{"compound": "Cs5 P2 Sb1 Sn1", "space_group": "Pnma", "method": "r2SCAN+rVV10", "unit cell volume [Å³]": 1466, "number of formula units Z": 4}
{"compound": "Ac1 N5 Th3", "space_group": "R3m", "method": "r²SCAN", "unit cell volume (hexagonal axes) [Å³]": 494.6, "number of formula units Z": 3}
{"compound": "Nb1 Ni2 Zr1", "space_group": "Pm", "method": "PET-OMat-S (machine-learned potential)", "unit cell volume [Å³]": 62.83, "number of atoms in the cell": 4}
{"compound": "trigonal cesium bismuth bromide", "method": "BEEF-vdW", "unit cell volume (Z = 1) [Å³]": 605.1}